Computed values

Crystal	Symmetry	Method	Cell volume V (hexagonal axes) [Å³]	Number of formula units Z	Volume per atom [Å³]
AsTe	R-3m	r2SCAN+rVV10	303.2	6	25.27